Simulation summary

1. barium magnesium silicide (BaMgSi) (space group P4/nmm): DFT-r2SCAN unit cell volume 170.2 Å³, number of atoms in the cell 6
2. mercury tin sulfide (HgSnS$_{3}$) (space group P2$_{1}$/m): DFT-r2SCAN unit cell volume 243.7 Å³, number of formula units Z 2
3. ScHfIr2 (space group Immm): r2SCAN+SOC unit cell volume (8 atoms) 135.7 Å³, volume per atom 16.97 Å³
4. chalcopyrite cadmium germanium arsenide: DFT (LDA) unit cell volume (Z = 4) 389.3 Å³
5. Fe6Co4NiPd (space group C2/m): DFT-PBEsol unit cell volume (Z = 2) 274.5 Å³, volume per atom 11.44 Å³
6. SrGeO$_{2}$ (space group Pmmn): DFT-PBEsol unit cell volume (Z = 2) 151.5 Å³, volume per atom 18.94 Å³
7. MnCoPt3Ni3 (space group P-4m2): SevenNet-l3i5 (machine-learned potential) unit cell volume 104.3 Å³, number of formula units Z 1
8. Hf-Ti-In compound Hf$_{3}$Ti$_{2}$In$_{3}$ (space group Immm): HSE03 unit cell volume 328.3 Å³, number of formula units Z 2, volume per atom 20.52 Å³
9. Co-Pd-Pt-Ni compound CoPd$_{2}$PtNi$_{4}$ (space group P4/mmm): DFT-r2SCAN unit cell volume 99.66 Å³, number of atoms in the cell 8
10. Mn4N (space group Pm-3m): DFT-PBEsol (remark: doubtful) unit cell volume 50.21 Å³, number of formula units Z 1, volume per atom 10.04 Å³
11. scandium titanium aluminum germanide (Sc$_{3}$Ti$_{3}$Al$_{2}$Ge$_{2}$) (space group Pmm2): DFT-PBE unit cell volume (Z = 1) 183.8 Å³
12. magnesium gallium nitride (Mg$_{3}$GaN) (space group Pm$\bar{3}$m): r2SCAN+rVV10 unit cell volume (5 atoms) 76.75 Å³
13. Gd-Mg-Pt compound GdMgPt (space group P$\bar{6}$2m): DFT-r2SCAN unit cell volume (9 atoms) 194.3 Å³
14. ZnGa2SiAs3P (space group Cm): DFT-PBEsol unit cell volume 340.6 Å³, number of atoms in the cell 16
15. Ag3InSnBi (space group R3): PET-OMAD-S (machine-learned potential) unit cell volume (hexagonal axes) 391.2 Å³, number of formula units Z 3
16. SnB$_{2}$O$_{5}$ (space group C2): DFT-r2SCAN unit cell volume 261.6 Å³, number of atoms in the cell 16
17. scandium gallium nitride (Sc$_{2}$GaN$_{3}$) (space group Cmc2$_{1}$): DFT-PBEsol unit cell volume (Z = 4) 299.4 Å³, volume per atom 12.48 Å³
18. W$_{3}$B$_{2}$C$_{2}$ (space group P$\bar{6}$m2): DFT-r2SCAN unit cell volume (7 atoms) 67.97 Å³
19. Mg2HgO3 (space group Pmmm): DFT-r2SCAN unit cell volume 136.8 Å³, number of atoms in the cell 12, volume per atom 11.40 Å³
20. BeSc$_{2}$SiN$_{4}$ (space group I$\bar{4}$2m): MS1 unit cell volume 184.4 Å³, number of formula units Z 2, volume per atom 11.52 Å³
21. yttrium gallium vanadium oxide (YGa$_{8}$V$_{7}$O$_{24}$) (space group P$\bar{3}$m1): r2SCAN+U unit cell volume 422.4 Å³, number of formula units Z 1
22. cesium silver carbide (CsAgC$_{2}$) (space group P4/mmm): DFT-r2SCAN unit cell volume 121.8 Å³, number of formula units Z 1, volume per atom 30.44 Å³
23. strontium manganese iron oxide (Sr$_{6}$Mn$_{2}$Fe$_{2}$O$_{13}$) (space group Pc): r2SCAN+U unit cell volume (46 atoms) 608.6 Å³, volume per atom 13.23 Å³
24. RbTlSnF6 (space group P3m1): PET-OMAD-S (machine-learned potential) unit cell volume 151.7 Å³, number of atoms in the cell 9, volume per atom 16.86 Å³
25. silver tin selenide (Ag$_{2}$SnSe$_{3}$) (space group Cmc2$_{1}$): DFT-PBEsol unit cell volume 646.9 Å³, number of formula units Z 4
26. barium cadmium germanide (BaCdGe) (space group P6$_{3}$/mmc): DFT-r2SCAN unit cell volume (6 atoms) 183.6 Å³, volume per atom 30.60 Å³
27. scandium platinum phosphide (ScPt$_{5}$P) (space group P4/mmm): rMS-RPBEl unit cell volume 107.6 Å³, number of formula units Z 1
28. indium aluminum arsenide (InAl$_{3}$As$_{4}$) (space group R3m): GFN1-xTB (tight binding) unit cell volume (hexagonal axes) 545.6 Å³, number of atoms in the cell 24
29. Sn$_{4}$SeS$_{3}$ (space group P$\bar{1}$): r2SCAN+rVV10 unit cell volume 399.1 Å³, number of formula units Z 2
30. titanium tantalum carbide (TiTaC$_{2}$) (space group P6$_{3}$/mmc): DFT-r2SCAN unit cell volume (8 atoms) 84.96 Å³, volume per atom 10.62 Å³
31. barium cadmium phosphide (BaCd$_{2}$P$_{2}$) (space group P$\bar{3}$m1): DFT-r2SCAN unit cell volume 128.5 Å³, number of formula units Z 1, volume per atom 25.69 Å³
32. barium metaniobate (space group Pmma): DFT-r2SCAN unit cell volume 254.0 Å³, number of atoms in the cell 18